DFT (r2SCAN) run on Cr6Ru (space group R-3m) finished: total spin moment = 0.00 μB/formula unit
HISS run on CsNiS2 (space group R-3m) (remark: another spin order may be lower) finished: total spin moment = 1.0 μB/formula unit
DFT (r2SCAN) run on Th5Sn3B (space group P6_3/mcm) finished: total spin moment = 0.00 μB/formula unit
r2SCAN+U run on Co2Te3O8 (space group C2/c) finished: total spin moment = 0.00 μB/formula unit